Crystal  Space group  Functional  Remark  Result
trigonal GeAs₄Se₇  P3̄m1, No. 164  r²SCAN + SOC  The undoped crystal's own electrons and holes change the coefficient by 10 μV/K or more up to 10¹⁹ per cm³ at 600 K and up to 10²⁰ at 900 K, and the second set's often at heavier doping and lower temperature too. Those values, of which some even have their sign reversed, hang on the gap, and on giving electrons and holes the same relaxation time. r2SCAN usually makes a gap too narrow. HSE06 gives these bands a gap of 0.66 eV  intrinsic thermopower at room temperature with a scattering rate proportional to the density of states -760 uV/K; intrinsic thermopower at 600 K with a scattering rate proportional to the density of states -364 uV/K; intrinsic thermopower at 900 K with a scattering rate proportional to the density of states -233 uV/K
orthorhombic Zn₂BaAs₂  -  HSE06 + SOC  -  intrinsic thermopower at 900 K with a scattering rate proportional to the density of states -176 uV/K